Q: What does r2SCAN+rVV10 give for Ca4GeSe5 (I4)?
A: The bulk modulus B_0 is 52 GPa.

Q: What does r2SCAN give for Ca4MnO5 (R-3m)?
A: The bulk modulus B_0 is 125 GPa.

Task: estimate the r2SCAN result for Sc2TaRu3 (Cmmm).
Answer: bulk modulus B_0 190 GPa

Task: estimate the r2SCAN+rVV10 result for La4SnAs2Se (P2/m).
Answer: bulk modulus B_0 65 GPa

Task: estimate the r2SCAN result for Ti5Rh6Ge (P2/m).
Answer: bulk modulus B_0 208 GPa

Task: estimate the r2SCAN result for Zr2Mn2C3 (C2/m).
Answer: bulk modulus B_0 153 GPa

Task: estimate the r2SCAN+rVV10 result for cobaltite (cobalt arsenide sulfide).
Answer: bulk modulus B_0 149 GPa

Task: estimate the r2SCAN result for MgPt6Sb (P4/mmm).
Answer: bulk modulus B_0 214 GPa

Q: What does PBEsol give for TiHfNi (Fmmm)?
A: The bulk modulus B_0 is 146 GPa.

Q: What does r2SCAN give for Ti2NbAlB8 (P6/mmm)?
A: The bulk modulus B_0 is 245 GPa.

Q: What does r2SCAN give for Ti3GaCN (P-3m1)?
A: The bulk modulus B_0 is 182 GPa.

Q: What does MACE-MPA-0 (machine-learned potential) give for CaLa2HfO6 (R-3)?
A: The bulk modulus B_0 is 92 GPa.

Q: What does r2SCAN give for Na2YBe2Ni7Al12O36 (Pm)?
A: The bulk modulus B_0 is 194 GPa.

Q: What does PBEsol give for TiV2MoN4 (P3m1)?
A: The bulk modulus B_0 is 341 GPa.

Task: estimate the r2SCAN result for lanarkite-type lead oxymolybdate.
Answer: bulk modulus B_0 35 GPa

Task: estimate the r2SCAN+U result for MgCrF6 (R-3).
Answer: bulk modulus B_0 28 GPa

Q: What does r2SCAN give for MoSeS (Pnnm)?
A: The bulk modulus B_0 is 38 GPa.

Task: estimate the r2SCAN result for L10 PdZn (P4/mmm).
Answer: bulk modulus B_0 162 GPa

Task: estimate the r2SCAN result for La2GeSi (Amm2).
Answer: bulk modulus B_0 66 GPa

Q: What does r2SCAN+rVV10 give for ZnInAsTe (R3m)?
A: The bulk modulus B_0 is 56 GPa.

Task: estimate the r2SCAN+U result for FeSnF4 (P-1).
Answer: bulk modulus B_0 40 GPa

Task: estimate the r2SCAN result for Ti8C5 (R-3m).
Answer: bulk modulus B_0 180 GPa

Q: What does r2SCAN give for SrZnSnSe4 (Ama2)?
A: The bulk modulus B_0 is 34 GPa.

Q: What does PBEsol give for Ba2ZrTiN4 (P4mm)?
A: The bulk modulus B_0 is 110 GPa.